Simulation summary

r²SCAN gives orthorhombic Sc2Pd5Al in Pbam, #55 an average QTAIM charge of Sc of 1.66 e, an average QTAIM charge of Pd of -0.99 e and an average QTAIM charge of Al of 1.64 e.
r²SCAN gives monoclinic Ba2PdOsO6 in C2/m, #12 an average QTAIM charge of Ba of 1.59 e, an average QTAIM charge of Pd of 0.89 e, an average QTAIM charge of Os of 2.52 e and an average QTAIM charge of O of -1.10 e.